Simulation summary

## tetragonal HN5Zr4 (I4, No. 79)
r2SCAN meta-GGA results
unit cell volume: 237.0 Å³
number of formula units Z: 2
volume per atom: 11.85 Å³

## Ti4V3Ni5 (Amm2)
r2SCAN meta-GGA results
unit cell volume (24 atoms): 317.5 Å³

## tetragonal intermetallic Ba2Pt3HgSn4 (P-4m2, No. 115)
DFT-LDA results
unit cell volume: 238.4 Å³
number of atoms in the cell: 10
volume per atom: 23.84 Å³

## tetragonal lead cerium nitride (PbCeN) (P4/nmm, No. 129)
r2SCAN meta-GGA results
unit cell volume: 135.8 Å³
number of atoms in the cell: 6

## orthorhombic cobalt iron chloride (Co2FeCl6) (Ibam, No. 72)
r²SCAN+U+rVV10 results
unit cell volume (Z = 4): 919.8 Å³

## KZnVCl6 (C2/c)
r²SCAN+U+rVV10 results
unit cell volume (36 atoms): 925.6 Å³

## monoclinic calcium zinc oxide (CaZn3O4) (Pm, No. 6)
DFT (PBE) results
unit cell volume: 109.0 Å³
number of atoms in the cell: 8

## monoclinic silver iodide (AgI2) (C2/m, No. 12)
r²SCAN+rVV10 results
unit cell volume: 202.0 Å³
number of atoms in the cell: 6

## rhombohedral C2N3Ti5 (R-3m, No. 166)
r2SCAN meta-GGA results
unit cell volume (hexagonal axes): 292.2 Å³
number of atoms in the cell: 30

## trigonal neodymium ruthenium chloride (NdRuCl) (P-3m1, No. 164)
vdW-DF-cx results
unit cell volume (6 atoms): 154.4 Å³

## Y3In2N5 (Immm)
MACE-MPA-0 (machine-learned potential) results
unit cell volume: 281.8 Å³
number of formula units Z: 2

## rhombohedral Cd3Mg5Se4Te4 (R3m, No. 160)
r2SCAN meta-GGA results
unit cell volume (hexagonal axes): 1469 Å³
number of atoms in the cell: 48
volume per atom: 30.60 Å³

## orthorhombic intermetallic Cr9CoIr2 (Immm, No. 71)
r2SCAN meta-GGA results
remark: doubtful: it relaxed to a cell whose proportions differ from the given one's by over 8%
unit cell volume: 317.5 Å³
number of formula units Z: 2

## C5H4N2O3Te2 (P-1)
r²SCAN+D3(BJ) results
unit cell volume: 438.9 Å³
number of atoms in the cell: 32

## Ba3In2W2O12 (P-4m2)
r2SCAN meta-GGA results
unit cell volume (19 atoms): 272.8 Å³
volume per atom: 14.36 Å³

## triclinic Hf2N8Si3Zr (P1, No. 1)
MACE-MPA-0+D3(BJ) (machine-learned potential) results
unit cell volume (14 atoms): 159.7 Å³

## NiAl4 (R-3m)
HISS results
unit cell volume (hexagonal axes): 218.1 Å³
number of formula units Z: 3
volume per atom: 14.54 Å³

## hexagonal cadmium zinc oxide (Cd2ZnO3) (P-6m2, No. 187)
r2SCAN meta-GGA results
unit cell volume (Z = 2): 171.6 Å³
volume per atom: 14.30 Å³

## rhombohedral calcium iridium oxide (Ca4IrO6) (R-3c, No. 167)
r2SCAN meta-GGA results
unit cell volume (hexagonal axes, Z = 6): 839.5 Å³
volume per atom: 12.72 Å³

## orthorhombic Ge2O6Sn (C222, No. 21)
rigid-ion Morse (force field) results
unit cell volume: 345.7 Å³
number of formula units Z: 2

## triclinic Ag2AsS3SeZn (P1, No. 1)
DFT (PBEsol) results
unit cell volume: 178.8 Å³
number of formula units Z: 1

## rhombohedral Ag8F6S (R-3, No. 148)
r²SCAN+rVV10 results
unit cell volume (hexagonal axes): 701.1 Å³
number of formula units Z: 3

## orthorhombic AsIn4Sb3 (Amm2, No. 38)
r2SCAN meta-GGA results
unit cell volume (16 atoms): 537.0 Å³

## tetragonal strontium tantalum tin oxide (Sr2TaSnO6) (P4/mmm, No. 123)
DFT (PBE) results
unit cell volume: 144.2 Å³
number of atoms in the cell: 10

## Ba2ZnWSe6 (Fm-3m)
DFT (PBEsol) results
unit cell volume: 1012 Å³
number of atoms in the cell: 40

## orthorhombic barium zinc silicide (BaZn2Si2) (Imm2, No. 44)
PET-MAD-S 1.6 (machine-learned potential) results
unit cell volume: 203.9 Å³
number of formula units Z: 2
volume per atom: 20.39 Å³

## tetragonal lanthanum rhodium germanide (LaRhGe) (I41md, No. 109)
DFT (PBEsol) results
unit cell volume (12 atoms): 263.6 Å³

## trigonal tantalum niobium phosphide (TaNbP2) (P3m1, No. 156)
r2SCAN meta-GGA results
unit cell volume: 193.1 Å³
number of atoms in the cell: 12

## orthorhombic zirconium ruthenium niobium nitride (ZrRu2Nb2N5) (Imm2, No. 44)
DFT (PBE) results
unit cell volume (Z = 2): 212.3 Å³

## Ag2SnCl6 (R-3)
r2SCAN meta-GGA results
remark: doubtful: two programs disagree under PBEsol
unit cell volume (hexagonal axes): 698.6 Å³
number of formula units Z: 3

## Ni3Ti2S2 (R-3m)
PET-OMat-S (machine-learned potential) results
unit cell volume (hexagonal axes, Z = 3): 284.5 Å³
volume per atom: 13.55 Å³

## hexagonal AlBNP (P-6m2, No. 187)
rVV10 results
remark: doubtful: it relaxed to a cell whose proportions differ from the given one's by over 8%
unit cell volume (4 atoms): 61.65 Å³